Simulation summary

r2SCAN run on gruzdevite (Cu6Hg3S12Sb4) finished: electron effective mass m* = 0.13 m₀
r2SCAN+D3(BJ) run on BrClI2Ti in Cmmm, 1 + 1 superlattice (remark: doubtful) finished: electron effective mass m* = 0.59 m₀
r2SCAN run on F4GaK in Pnma finished: electron effective mass m* = 0.60 m₀
PBEsol run on AgBaNaSnTe4 in I-4 finished: electron effective mass m* = 1.02 m₀
r2SCAN+rVV10 run on Ag6TaNbS8 in P-4m2 finished: electron effective mass m* = 1.70 m₀
r2SCAN run on O9P3Y in Cc finished: electron effective mass m* = 0.57 m₀
r2SCAN run on Ba2AgCuTe2F2 in P-4m2 finished: electron effective mass m* = 0.36 m₀
HSE06 with spin-orbit coupling where it matters, over all directions run on InTe2Y in R-3m, carriers: both finished: electron effective mass m* = 0.52 m₀
r2SCAN run on Bi2GeMnS6 in R3 finished: electron effective mass m* = 1.60 m₀
r2SCAN+rVV10 run on C3H2F3N3S in P21/c finished: electron effective mass m* = 14.00 m₀
r2SCAN+rVV10 run on RbAgCdCl4 in P21/m finished: electron effective mass m* = 0.47 m₀
r2SCAN run on Al2N4SnZn in I-4 finished: electron effective mass m* = 0.23 m₀
HSE06 run on H2INaS in Pmma finished: electron effective mass m* = 0.35 m₀
r2SCAN, without spin-orbit coupling, over all directions run on CdGeIn2N4 in I-42m finished: electron effective mass m* = 0.08 m₀
r2SCAN run on BaAl2S4 in Ama2 finished: electron effective mass m* = 1.07 m₀
r2SCAN run on AlF6H6KO2 in Pa-3 finished: electron effective mass m* = 0.57 m₀
r2SCAN+D3(BJ) run on GeInTe3 in R-3, two-dimensional structure, 2 layers (remark: doubtful) finished: electron effective mass m* = 0.11 m₀
r2SCAN+rVV10 run on C3H11ClNOP in P-1 finished: electron effective mass m* = 0.69 m₀
r2SCAN run on Cd3Na3O8Re in R-3m finished: electron effective mass m* = 1.80 m₀
r2SCAN+rVV10 run on Br4CrHg2Rb2 in I4/mmm finished: electron effective mass m* = 4.50 m₀
r2SCAN run on Bi5O12Y3 in I-43m finished: electron effective mass m* = 2.20 m₀
r2SCAN run on Ag2Bi2S3Se in Imm2 finished: electron effective mass m* = 0.15 m₀
r2SCAN run on GeKS3V in P2_1/m finished: electron effective mass m* = 4.20 m₀
r2SCAN+U+rVV10 run on F11OV3 in Pc finished: electron effective mass m* = 5.60 m₀
r2SCAN run on La2O6PtZn in R-3 finished: electron effective mass m* = 1.20 m₀
PBEsol run on CaGeS4Zn in I-4 finished: electron effective mass m* = 0.49 m₀
r2SCAN run on polar Dion–Jacobson phase CsNb2NdO7 finished: electron effective mass m* = 0.94 m₀
PBEsol run on CsLuCl2Br2 in R3m (remark: doubtful) finished: electron effective mass m* = 0.34 m₀
r2SCAN run on LiBeBO3 in P-1 finished: electron effective mass m* = 0.64 m₀
r2SCAN+U+rVV10 run on Cl9CsMn3Tl2 in R-3m finished: electron effective mass m* = 0.76 m₀
PBEsol run on Al3Ga2NP4 in P1 (remark: doubtful) finished: electron effective mass m* = 0.32 m₀
r2SCAN run on AgCaF8Zn2 in I-4m2 finished: electron effective mass m* = 11.00 m₀